When the (001) surface of NbAu (Cmme) (ending in Au over Nb) is calculated with r²SCAN, the Δz of surface Au (positive away from the slab center) is -0.05 angstrom. When Ti₂GaC (R3m) is calculated with r²SCAN, the imaginary part of the dielectric constant due to interband transitions at 3 eV is 15 and the imaginary part of the dielectric constant due to interband transitions at 5 eV is 12. We ran r²SCAN on NiCu₃Al₂ (Cmmm) and found that its reflectivity for light of wavelength 450 nm is 56 %, its reflectivity for light of wavelength 550 nm is 53 %, its reflectivity for light of wavelength 633 nm is 46 % and its reflectivity for light of wavelength 650 nm is 48 %. When Rb₂Pd₃S₄ (Fmmm) is calculated with r²SCAN, the electron density-of-states effective mass is 2.3 m_e, the conduction-band effective DOS at 300 K is 8.6e+19 cm^-3, the energy difference between the first and second conduction bands is 0.29 eV, the effective hole mass is 2.9 m_e, the hole density-of-states effective mass is 2.6 m_e and the hole effective density of states (Nv) at 300 K is 1e+20 cm^-3. When MgZn₂HgTe₄ (Pm) is calculated with vdW-DF2, the reciprocal of the direction-averaged inverse hole effective mass is 0.159 m_e. When Cs₄EuMg₃F₁₂ (R3̄m) is calculated with r²SCAN, the μ_0M_s is 0.23 T. We ran r²SCAN on Sc₂RuAg (P4/mmm) and found that its ω_p (E ∥ a) is 4.2 eV and its ω_p (E ∥ c) is 6.5 eV. We ran r²SCAN on Pb₂BiF₁₁ (Ibam) and found that its Pb 6s orbital occupancy per atom is 0.8, its DOS-weighted average of E − E_VBM over occupied Pb 6s states is -7.25 eV, its Pb 6p orbital occupancy per atom is 0.6, its DOS-weighted average of E − E_VBM over occupied Pb 6p states is -4.01 eV, its Bi 6s orbital occupancy per atom is 1.8 and its DOS-weighted average of E − E_VBM over occupied Bi 6s states is -7.02 eV. We ran HSE on P substituting for O in glassy Hf₁₂.₅Al₂₅O₆₂.₅ (average over sites) (remark: this method missed its lab check; a learned potential made the glass) and found that its vertical (Franck–Condon) 0 → +1 transition level above the VBM is 0.86 eV, its vertical transition level (0 → +1), depth below the conduction band minimum is 4.87 eV, its vertical (Franck–Condon) 0 → -1 transition level above the VBM is 4.02 eV, its vertical transition level (0 → -1), depth below the conduction band minimum is 1.71 eV, its vertical (Franck–Condon) -1 → 0 transition level above the VBM is 1.61 eV and its vertical transition level (-1 → 0), depth below the conduction band minimum is 4.12 eV. When ScFe₄B₂ (Cmmm) is calculated with r²SCAN, the C_abs/V of a small sphere in water (400–700 nm) is 15 μm²/μm³ and the C_abs/V of a small sphere in water (700–1350 nm) is 4.8 μm²/μm³. When Fm3̄m K₂S (111) with a P4/nmm SmSF (001) overlayer is calculated with r2SCAN+rVV10, the W_sep is 0.244 J m-2, the d_min (film–substrate) is 3.33 angstrom and the interface dipole potential is 1.66 eV. We ran LDA on Pt₂NiSi₂ (P3m1) (remark: doubtful: it includes the strain energy of another functional's geometry) and found that its E_f is -0.27 eV/atom. When LaTi2Ni2 (I4/mmm) is calculated with r²SCAN, the bare intraband plasma frequency ħω_p is 4.18 eV, the minimum Drude plasma frequency over polarization directions is 3.82 eV, the energy of the lowest plasmon mode is 12.99 eV, the −ε_1/ε_2 at 633 nm is 0.10, the solar absorptance at zero transmittance is 41 % and the light transmittance τ_v of a 10 nm layer is 25 %. When Ni2InSn (Pmmn) is calculated with r²SCAN, the mean atomic volume is 17.1 Å^3/atom. We ran DD-RSH-CAM on a native O interstitial in Te₂O₃F₂ (P1̄) and found that its charge-state transition level (2+/0) referenced to the VBM is 2.36 eV and its charge-state transition level (2+/0) under the CBM is 3.47 eV. We ran r2SCAN with spin–orbit coupling on cubic perovskite PbTiO₃ and found that its r2SCAN-calculated gap including spin-orbit effects is 1.88 eV. When GaAlTe₂ (P2₁) is calculated with r2SCANh, the magnetic moment is 0.00 μB per atom. When Ca₂Ir₂ZnGa₃ (Cm) is calculated with r²SCAN, the elastic constant C46 is 4.7 GPa. When P42/mnm GeO2(110) on I-42d CuAlSe2(101) is calculated with r2SCAN+rVV10 with HSE06 band edges, the valence-band offset (GeO₂ minus CuAlSe₂) is -3.45 eV and the conduction-band offset (GeO₂ minus CuAlSe₂) is -2.01 eV. We ran r²SCAN on La₄RuZn (F4̄3m) and found that its elastic constant C11 is 67.0 GPa, its elastic constant C12 is 38.4 GPa and its elastic constant C44 is 11.9 GPa. When YCuOTe (P4/nmm) is calculated with r²SCAN, the largest phonon frequency in the Brillouin zone is 562 cm⁻¹, the frequency of the highest longitudinal optical (LO) mode at the Γ point is 547 cm⁻¹, the phonon band center is 194 cm⁻¹, the equivalent Debye temperature for the first phonon frequency moment is 373 K, the largest phonon band gap is 65 cm⁻¹ and the zero-point vibrational energy is 36.2 meV/atom. When Sr₂Ga₂SiO₇ (P2₁) is calculated with r²SCAN, the heat capacity per unit mass at constant volume and 298 K is 0.486 kJ/(kg K). When Zr on Sc's site in ScNbO4 (Pnc2) (in the growth that favours it most) is calculated with r2SCAN with HSE06 band edges (remark: further charges may be stable), the defect formation energy at the valence band maximum (q = +1) is -3.79 eV and the defect formation energy at the valence band maximum (q = 0) is 0.38 eV. We ran HSE on Na3PaNp2N6 (C2/m) and found that its theoretical VBM–CBM gap is 2.26 eV. We ran r2SCAN+rVV10 on Fr₃NbTeS₃ (R3m) and found that its m* of holes parallel to the (001) plane is 18 m_e and its effective mass of holes in the c direction is 10 m_e. When holes in the valence band of BaSrAuN (Cmcm) is calculated with r2SCAN with spin–orbit coupling (remark: The undoped crystal's own electrons and holes change the coefficient by 10 μV/K or more up to 10¹⁹ per cm³ at 300 K, up to 10²⁰ at 600 K and up to 10²¹ at 900 K, and the second set's often at heavier doping and lower temperature too. Those values, of which some even have their sign reversed, hang on the gap, and on giving electrons and holes the same relaxation time. r2SCAN usually makes a gap too narrow), the Seebeck coefficient at 900 K and a carrier concentration of 1e+18 cm⁻³ is -91 μV K⁻¹, the Seebeck coefficient at 900 K and a carrier concentration of 1e+19 cm⁻³ is -81 μV K⁻¹, the Seebeck coefficient at 900 K and a carrier concentration of 1e+20 cm⁻³ is 33 μV K⁻¹ and the Seebeck coefficient at 900 K and a carrier concentration of 1e+21 cm⁻³ is 150 μV K⁻¹. When HfZrTi₂O₈ (Cm) is calculated with r2SCAN+rVV10 (remark: doubtful: it includes the strain energy of another functional's geometry), the E_f is -3.60 eV/atom. When Ag substituting for Al in CaF2-type PtAl₂ (1-in-16 replacement) is calculated with GGA-PBEsol, the DOS within ~0.4 eV of E_F is 0.394 states/eV per atom. We ran r²SCAN on Zr₃Co₂Zn (P4/mmm) and found that its electric field gradient V_zz at Co is -0.55 ×10²¹ V/m², its asymmetry parameter η of the Co EFG tensor is 0.00, its absolute value of eQV_zz/h at the cobalt nucleus is 5.60 MHz, its highest ν_NQR(Co) is 1.20 MHz, its electric field gradient V_zz at Zn is 0.59 ×10²¹ V/m² and its asymmetry parameter η of the Zn EFG tensor is 0.00. When C14H34N4O4 (P-1) is calculated with r2SCAN+rVV10, the shear modulus is 7.0 GPa, the Young's modulus (Y) is 18.6 GPa, the Poisson ratio is 0.33, the density is 1.27 g/cm3, the bulk modulus of elasticity is 13.8 GPa and the universal anisotropy index A^U is 6.0. We ran r²SCAN on FeRuRh₂ (I4/mmm) and found that its color coordinate L* is 90, its a* is 0.00, its colour coordinate b* is 2 and its C* value in CIELAB color space is 2. When GeS₂ (P3̄m1) is calculated with r2SCAN+rVV10, the interlayer sliding barrier is 1.44 meV/Å².